Simulation summary

formula & space group & theory & energy above the convex hull [meV/atom] & crystal binding energy relative to isolated atoms [eV per atom] & Fermi-level density of states [per eV per atom] & unenhanced Sommerfeld coefficient γ [mJ/(mol K²)] & density [g/cm^3] & ΔHf (incl. SOC) [eV per atom] \\
\hline
SnAl₂Y₂ & Cmmm & r2SCAN & 92 & 4.34 & 0.34 & 3.95 & 5.06 & -0.598 \\